tetragonal KFe2F6 (P4/mmm, No. 123) by r2SCAN meta-GGA → cell volume V 126.7 Å³, number of formula units Z 1
orthorhombic Ta3NbNi2 (Fmm2, No. 42) by r2SCAN+rVV10 → unit-cell volume 368.6 Å³, number of formula units Z 4, volume per atom 15.36 Å³
tetragonal Y5RhIn4 (P4/mmm, No. 123) by r2SCAN meta-GGA → unit-cell volume 251.7 Å³, number of atoms in the cell 10
Y2TaNbO8 (P2) by MACE-MPA-0 (machine-learned potential) → conventional cell volume (12 atoms) 152.6 Å³